First-principles data

According to r²SCAN + SOC, the silver magnesium chromium selenide AgMgCr4Se8 (F-43m) has a magnetization due to electron spin of 0.43 T.
According to r²SCAN + SOC, the iron nickel germanide FeNi14Ge (Amm2) has a magnetization due to electron spin of 0.83 T.
At the r²SCAN + SOC level, FeCo3 intermetallic (Pnma) shows a magnetization due to electron spin of 2.14 T.
According to r²SCAN + SOC, Fe6NiPd5 (Immm) has a magnetization due to electron spin of 1.53 T.
At the r²SCAN + SOC level, VRuIrGa intermetallic (F-43m) shows a magnetization due to electron spin of 0.22 T.
At the r²SCAN + SOC level, HfFe4Ir intermetallic (F-43m) shows a magnetization due to electron spin of 1.52 T.
At the r²SCAN + SOC level, the barium silver copper fluoride BaAgCuF6 (C2) shows a magnetization due to electron spin of 0.16 T.
At the r²SCAN + SOC level, Ni4PdPt5 intermetallic (Pmmm) shows a magnetization due to electron spin of 0.50 T.
At the r²SCAN + SOC level, Y3Co2In intermetallic (P4/mmm) shows a magnetization due to electron spin of 0.12 T.
According to r²SCAN + SOC, Y2Co5Ni5 intermetallic (Pmmm) has a magnetization due to electron spin of 0.73 T.
At the r²SCAN + SOC level, Sc2CoRh intermetallic (P4/mmm) shows a magnetization due to electron spin of 0.05 T.